Computed values

Task: estimate the DD-RSH-CAM result for a Zr(i) center in NZP-type RbZr2P3O12 (remark: further charges may be stable).
Answer: transition level above valence band (+4/+3) 4.07 eV, transition level below conduction band (+4/+3) 4.88 eV, transition level above valence band (+3/+2) 5.67 eV, transition level below conduction band (+3/+2) 3.29 eV, transition level above valence band (+2/+1) 6.47 eV and transition level below conduction band (+2/+1) 2.48 eV

Task: estimate the r²SCAN+U result for NbCrBa2O6 (space group P63/mmc, no. 194).
Answer: field gradient Vzz (Cr) -0.97 ×10²¹ V/m², field gradient's asymmetry (Cr) 0.01, quadrupole coupling size (Cr) 3.50 MHz, highest NQR line (Cr) 1.75 MHz, field gradient Vzz (Nb) 1.52 ×10²¹ V/m² and field gradient's asymmetry (Nb) 0.01

Q: What does r²SCAN+rVV10 give for YPt2(110) grown on zinc silicon nitride (010) (remark: this method failed a lab check: work of separation)?
A: The work of separation is 2.22 J/m².

Q: What does DFT-r2SCAN give for PbMgCs2 (space group Cmcm, no. 63)?
A: The volume is 49.0 Å³ per atom.